DFT results

Within r²SCAN with spin–orbit coupling, negative charge carriers (e⁻) in Ag(XeF$_{2}$)$_{2}$(PF$_{6}$) (I4/mcm, No. 140) is found to have a maximum power factor per unit relaxation time (PF/τ) at 300 K of 8.7 ×10¹⁰ W/(m K² s), a maximum power factor per unit relaxation time (PF/τ) at 600 K of 21 ×10¹⁰ W/(m K² s) and a maximum power factor per unit relaxation time (PF/τ) at 900 K of 29 ×10¹⁰ W/(m K² s).
A Ge atom occupying a C lattice site (Ge$_{\mathrm{C}}$) (site 3 of 3) in silver(I) tricyanomethanide (Ima2, No. 46) (1 in 32) was studied in DD-RSH-CAM, where its computed energy gap between occupied and unoccupied states equals 2.848 eV.
Within r²SCAN+rVV10, P6/mmm YSi2(10-10) on Fm-3m NdS(100) is found to have a separation work of 1.45 J m-2, a shortest film–substrate distance of 3.06 Å and a ΔΦ (film relative to the substrate) of 2.12 eV.
SrCo2GeO6 (R-3c) was studied in r²SCAN+U, where its mean atomic volume equals 12 Å³ per atom.
Cu$_{2}$Mo$_{2}$O$_{5}$ (C2/m, No. 12) was studied in r2SCAN, where its formation energy equals -1.4 eV per atom.
Within r2SCAN, a Be atom occupying a Mg lattice site (Be$_{\mathrm{Mg}}$) in MgZnSi$_{2}$P$_{4}$ (I$\bar{4}$, No. 82) (1 in 5) is found to have a cell length a of 5.462 Å, a lattice parameter c of 10.45 Å, an average nearest-neighbor distance at the 4-coordinate dopant site of 2.242 Å and a ΔV/V (per-atom volumes) of -2.186 %.
Ca$_{3}$Pd$_{3}$Zn (Cmcm, No. 63) was studied in r2SCAN, where its real relative permittivity (n² − k²) at 633 nm equals -6.0 and its optical dielectric constant (imaginary part, 633 nm) equals 8.3.
Within r2SCAN, Y$_{2}$RhPtGa$_{4}$ (Amm2, No. 38) is found to have a ratio of absorption cross-section to particle volume for a small sphere suspended in water at wavelengths of 400 to 700 nm of 18 μm²/μm³ and a ratio of absorption cross-section to particle volume for a small sphere suspended in water at wavelengths of 700 to 1350 nm of 6.3 μm²/μm³.
A neutral missing Nb atom (V$_{\mathrm{Nb}}$) in NbNiTe$_{5}$ (Cmcm, No. 63) (Nb-rich) was studied in r²SCAN+rVV10, where its unrelaxed formation energy E$_{f}$ equals 4.66 eV and its total moment difference (final − initial) equals 0.0 Bohr magnetons.
Within r²SCAN+U, Ca2MnWO6 (P21/c) is found to have a volumetric mass density of 5.72 g/cm³ and a formation energy ΔE$_{cp}$ relative to the most competing phases of -18 meV atom⁻¹.
ZnCdSe$_{2}$ (R3m, No. 160) (1 + 1 superlattice) was studied in PBEsol, where its mean atomic volume equals 25 Å³ per atom.
Within HSE06, the (100) surface plane of Rb$_{2}$TiF$_{5}$ (Immm, No. 71) (10.0 Å film) is found to have a surface electron affinity of 0.9 eV.
BaCuAs (P$\bar{6}$m2, No. 187) (on the lattice of BaCuP) was studied in PET-OMAD-S (machine-learned potential), where its frequency of the lowest Γ-point optical mode (negative values denote imaginary frequencies) equals 110.2 cm-1.
U$_{2}$CoC$_{2}$H (Immm, No. 71) was studied in r2SCAN, where its electronic density of states N(E$_{F}$) with SO coupling equals 0.97 per eV per atom.
Within vdW-DF-C09, RuRhGa2 (Fm-3m) is found to have a mean atomic volume of 14 Å³ per atom.
Within r2SCAN, AgCuGa$_{2}$Se$_{4}$ (I$\bar{4}$, No. 82) is found to have a high-frequency edge of the phonon DOS of 264 cm-1, a highest zone-center longitudinal optical phonon frequency of 264 cm-1, an average phonon frequency ⟨ω⟩ of 146 cm-1, a Debye temperature θ$_{D}$ from the average phonon frequency of 280 K, a largest gap in the phonon spectrum of 20 cm-1 and a zero-point vibrational energy (ZPVE) of 27.1 meV atom⁻¹.
Within MS0, TiMoS2Se2 (Pm) is found to have a density of electronic states g(E) within roughly 0.4 eV on either side of the Fermi level of 0.197 states/eV per atom.
parapierrotite (TlSb$_{5}$S$_{8}$) was studied in r²SCAN+rVV10, where its m$_{h}$* (18° from a*) equals 2.2 m₀, its hole mass along the b-axis equals 7.5 m₀ and its effective mass of holes at 18° to the c-axis equals 9.1 m₀.
Within B3LYP, zinc-blende InSb (F-43m) is found to have a C33 of 57.7 GPa, a C44 of 29.0 GPa and a C66 of 29.0 GPa. Experimentally, InSb (F-43m) has a C44 of 30 GPa (cubic, single crystal, 298 K, adiabatic).
Within r²SCAN with spin–orbit coupling, negative charge carriers (e⁻) in calcite calcium carbonate (R$\bar{3}$c, No. 167) is found to have a maximum power factor per unit relaxation time (PF/τ) at 300 K of 25 ×10¹⁰ W/(m K² s), a maximum power factor per unit relaxation time (PF/τ) at 600 K of 46 ×10¹⁰ W/(m K² s) and a maximum power factor per unit relaxation time (PF/τ) at 900 K of 53 ×10¹⁰ W/(m K² s).
CuSnAgIn (Pmm2) was studied in r2SCAN (remark: doubtful), where its reflectivity at 589 nm equals 80.61 % and its refractive index at a wavelength of 589 nm equals 1.608.
Co$_{2}$In$_{3}$ (C2/m, No. 12) was studied in r2SCAN, where its formation energy equals 0.1 eV per atom.
Within r²SCAN+U, nickelous carbonate (R$\bar{3}$c, No. 167) is found to have a gravimetric heat capacity at constant volume (298 K) of 0.632 J/(g K).
Within r2SCAN, Sr$_{2}$PdPtN (P4/mmm, No. 123) is found to have a K$_{0}$ of 75 GPa.